DFT results

| crystal | space group | functional | remark | result |
|---|---|---|---|---|
| V7Al | R-3m | DFT-r2SCAN | - | cell volume V (hexagonal axes, 48 atoms) 654.7 Å³ |
| Ir4CoCu4Al7 | Cmm2 | DFT-r2SCAN | doubtful | cell volume V (32 atoms) 423.6 Å³; volume per atom 13.24 Å³ |
| A15 V3Pd | Pm-3n | MACE-MPA-0 (machine-learned potential) | - | cell volume V 110.3 Å³; number of formula units Z 2 |
| Sn5Sb2 | R-3m | rev-vdW-DF2 | - | cell volume V (hexagonal axes, 21 atoms) 617.2 Å³ |
| Pt6AuGa | P4/mmm | DFT-r2SCAN | - | cell volume V (8 atoms) 123.0 Å³ |
| Rb2Sn2O3 | R-3m | DFT-PBE | - | cell volume V (hexagonal axes) 516.9 Å³; number of atoms in the cell 21 |
| Mn4Rh2IrPt | I4/mmm | DFT-r2SCAN | - | cell volume V 222.2 Å³; number of atoms in the cell 16 |
| Ta3Ni4 | I4/mmm | DFT-r2SCAN | - | cell volume V 191.4 Å³; number of formula units Z 2 |
| RbErS2 | R-3m | r2SCAN+rVV10 | - | cell volume V (hexagonal axes) 316.1 Å³; number of formula units Z 3 |
| Be2CdZnSe4 | Cm | revPBE+D3 | - | cell volume V (16 atoms) 329.3 Å³ |
| Fe3CoPtNi3 | Pmm2 | DFT-r2SCAN | - | cell volume V 94.44 Å³; number of formula units Z 1; volume per atom 11.81 Å³ |
| W2B | I4/mcm | DFT-HSE06 | - | cell volume V (Z = 4) 146.2 Å³ |
| AgCu3Al | R3m | EAM (force field) | - | cell volume V (hexagonal axes, 15 atoms) 213.0 Å³ |
| PtSn4-type IrSn4 | - | PET-MAD-S 1.6 (machine-learned potential) | - | cell volume V 464.0 Å³; number of atoms in the cell 20 |
| RbLiI2 | Cmcm | DFT-r2SCAN | - | cell volume V 642.4 Å³; number of atoms in the cell 16 |
| Y4As2Se3 | P-3m1 | r2SCAN+rVV10 | - | cell volume V 241.0 Å³; number of atoms in the cell 9 |
| Sr4Bi2Se | I4/mmm | r2SCAN0 | - | cell volume V (Z = 2) 557.8 Å³ |
| K2TlScCl6 | P4/mmm | DFT-PBEsol | - | cell volume V (Z = 1) 320.3 Å³ |
| ScAlO3 | Pm-3m | DFT (LDA) | - | cell volume V (Z = 1) 45.18 Å³; volume per atom 9.036 Å³ |
| MgHg3SeTe3 | Amm2 | optPBE-vdW | - | cell volume V 561.6 Å³; number of formula units Z 2; volume per atom 35.10 Å³ |
| KLaCdF6 | P-6 | DFT-HSE06 | - | cell volume V 128.8 Å³; number of formula units Z 1 |
| Sc6Ni2Si | Immm | DFT-r2SCAN | - | cell volume V (Z = 4) 695.5 Å³; volume per atom 19.32 Å³ |
| LiBa2RuO6 | Fm-3m | r2SCAN+rVV10 | - | cell volume V (40 atoms) 513.3 Å³ |
| TiCu2Ga | P4/mmm | DFT-r2SCAN | - | cell volume V (Z = 1) 54.61 Å³ |